Simulation summary

1. Rb4Pu3HfS8 (space group R-3m): r2SCAN+rVV10 EFG tensor eigenvalue V_zz for Hf 0.47 ×10²¹ V/m², asymmetry parameter η of the Hf EFG tensor 0.00, unsigned quadrupole coupling constant (QCC) of Hf 37.9 MHz, frequency of the uppermost Hf NQR line 8.13 MHz